Simulation summary

Formula & Space group & Case & Functional & Result \\
\hline
Br6 Fe1 Ir1 & No. 163 & absolute temperature 300 K & r²SCAN+U+rVV10 & median speed of heat-carrying phonons along the lowest-κ direction 1.0 km s⁻¹; median lifetime of heat-carrying phonons along the direction of lowest thermal conductivity 27 ps \\
ordered GeTe$_{0.5}$Se$_{0.5}$ & No. 160 & absolute temperature 300 K & r²SCAN+rVV10 & median speed of heat-carrying phonons along the lowest-κ direction 0.87 km s⁻¹; median lifetime of heat-carrying phonons along the direction of lowest thermal conductivity 14 ps \\
Au1 O3 Sb1 & No. 12 & absolute temperature 300 K & r²SCAN & median speed of heat-carrying phonons along the lowest-κ direction 1.9 km s⁻¹; median lifetime of heat-carrying phonons along the direction of lowest thermal conductivity 20 ps \\
N1 Na1 Sn1 & No. 186 & absolute temperature 600 K & r²SCAN+rVV10 & median speed of heat-carrying phonons along the lowest-κ direction 2.5 km s⁻¹; median lifetime of heat-carrying phonons along the direction of lowest thermal conductivity 13 ps \\
Mg1 Mn3 Ni1 O8 & No. 166 & absolute temperature 600 K & r²SCAN+U & median group speed of heat-carrying modes in the direction of best heat conduction 3.7 km s⁻¹; median heat-carrier lifetime in the most thermally conductive direction 4.4 ps \\
C1 Ce2 N4 & No. 164 & absolute temperature 300 K & r²SCAN & median group speed of heat-conducting phonon modes 2.9 km s⁻¹ \\
CdI2-type VI$_2$ & No. 164 & absolute temperature 300 K & r²SCAN+U+rVV10 & median speed of heat-carrying phonons along the lowest-κ direction 0.71 km s⁻¹; median lifetime of heat-carrying phonons along the direction of lowest thermal conductivity 24 ps \\
Mg1 O1 & No. 72 & absolute temperature 600 K & r²SCAN & median speed of heat-carrying phonons along the lowest-κ direction 3.3 km s⁻¹; median lifetime of heat-carrying phonons along the direction of lowest thermal conductivity 11 ps \\
Bi1 Si1 Te3 & No. 148 & absolute temperature 600 K & r²SCAN+rVV10 & median speed of heat-carrying phonons along the lowest-κ direction 0.85 km s⁻¹; median lifetime of heat-carrying phonons along the direction of lowest thermal conductivity 28 ps \\
Ga1 Ir1 S3 & No. 11 & absolute temperature 600 K & r²SCAN+rVV10 & median group speed of heat-carrying modes in the direction of best heat conduction 2.4 km s⁻¹; median heat-carrier lifetime in the most thermally conductive direction 14 ps \\
O6 S2 Ti1 & No. 14 & absolute temperature 300 K & r²SCAN+U & median speed of heat-carrying phonons along the lowest-κ direction 1.3 km s⁻¹ \\
SrSO4 & P21/c & at 300 K & r²SCAN & median group speed of heat-conducting phonon modes 2.5 km s⁻¹; τ$_{median}$ of heat-conducting phonons 3.2 ps \\